Computed values

Within r2SCAN meta-GGA, α-SrSi2 is found to have a cell volume (12 atoms) of 279.6 Å³. PbGe9 in Imm2 was studied in GFN1-xTB (tight binding), where its cell volume equals 514.6 Å³ and its number of atoms in the cell equals 20.